DFT results

Within DFT-LDA, HfBaSb$_{2}$O$_{8}$ (C2/m, no. 12) is found to have a calculated smallest direct gap of 2.552 eV.
Within r²SCAN + spin-orbit coupling, CuNi$_{16}$La$_{2}$ (R3m, no. 160) is found to have a spin magnetisation of 0.37 T.